Calculated properties

At the PET-OMAD-S (machine-learned potential) level, MgPb2S2Se (I4/mmm) shows a cell volume (Z = 2) of 288.7 Å³.

At the DFT (r2SCAN) level, Zr2HgAl (P4/mmm) shows a cell volume of 80.45 Å³ and a number of formula units Z of 1.

According to r2SCAN+rVV10, (NH4)2PtI6 (Fm-3m) has a cell volume of 1371 Å³ and a number of atoms in the cell of 68.

At the rev-vdW-DF2 level, In2Al2SSe3 (Pm) shows a cell volume of 211.1 Å³ and a number of atoms in the cell of 8.